First-principles data

We ran r2SCAN meta-GGA on orthorhombic AlEr₄S₂ (Cmcm, #63) (remark: 4f moments left out) and found that its magnetic moment is 0.00 μB/formula unit.

When monoclinic SnZnSbP (Cc, #9) is calculated with optB86b-vdW, the magnetic moment is 0.00 μB/formula unit.

We ran r2SCAN+rVV10 on monoclinic MgKSbTe₃ (P2₁/m, #11) and found that its magnetic moment is 0.00 μB/formula unit.

When rhombohedral NaRbH₂ (R-3m, #166) is calculated with r2SCAN+rVV10, the magnetic moment is 0.00 μB/formula unit.

We ran DFT (PBEsol) on scheelite SrWO4 (I41/a) and found that its magnetic moment is 0.00 μB/formula unit.

When CoNi2 (C2/m) is calculated with r2SCAN meta-GGA, the magnetic moment is 3.20 μB/formula unit.

When orthorhombic CrNiO₄ (Cmcm, #63) is calculated with PBE0 (remark: other calculations of this phase find no net moment), the magnetic moment is 2.00 μB/formula unit.

When CrCu3 (I4/mmm) is calculated with r2SCAN meta-GGA, the magnetic moment is 0.00 μB/formula unit.

We ran r2SCAN meta-GGA on cubic Zn₃Co₂ (P4₁32, #213) and found that its magnetic moment is 3.13 μB/formula unit.

When monoclinic CoAgSi₂O₆ (C2/c, #15) is calculated with PBE+U (remark: another spin order may be lower), the magnetic moment is 2.01 μB/formula unit.

When orthorhombic Sn₃CoFe₂ (Cmmm, #65) is calculated with WC (remark: doubtful: the result may owe much to the strain of another method's geometry), the magnetic moment is 3.63 μB/formula unit.

We ran r2SCAN+U on rhombohedral W₃SbO₁₄N (R-3m, #166) and found that its magnetic moment is 0.00 μB/formula unit.

We ran r2SCANh on monoclinic TiZnN₂ (Cm, #8) and found that its magnetic moment is 0.00 μB/formula unit.

When Hf4CdIn2 (Cmmm) is calculated with r2SCAN meta-GGA, the magnetic moment is 0.00 μB/formula unit.

We ran r2SCAN meta-GGA on tetragonal MgLaKTeO₆ (I-4, #82) and found that its magnetic moment is 0.00 μB/formula unit.

When tetragonal Pt₄CsGe₄ (I4/m, #87) is calculated with r2SCAN meta-GGA, the magnetic moment is 0.00 μB/formula unit.

We ran r2SCAN+rVV10 on cubic Ga₃InAs₄ (P-43m, #215) and found that its magnetic moment is 0.00 μB/formula unit.

We ran r2SCAN meta-GGA on Fe2RuBe2Si3 (P4/mmm) and found that its magnetic moment is 0.00 μB/formula unit.

When rhombohedral Sb₂Te₂S (R-3m, #166) is calculated with r2SCAN+D4, the magnetic moment is 0.00 μB/formula unit.

When monoclinic CoFe₂VTa₂ (C2/m, #12) is calculated with DFT (PBEsol) (remark: another spin order may be lower), the magnetic moment is 0.67 μB/formula unit.

When cubic Co₂₀Mn₃P₆ (Fm-3m, #225) is calculated with DFT (PBE) (remark: another spin order may be lower), the magnetic moment is 30.2 μB/formula unit.

We ran r2SCAN meta-GGA on tetragonal Al₈Fe₄Hf (I4/mmm, #139) and found that its magnetic moment is 6.21 μB/formula unit.

When tetragonal Sr₂K₅O₂ (P4/mmm, #123) is calculated with BEEF-vdW, the magnetic moment is 0.00 μB/formula unit.

When Mg8Ir2MnCu (P422) is calculated with HSE06 hybrid DFT (remark: not the ground state), the magnetic moment is 4.93 μB/formula unit.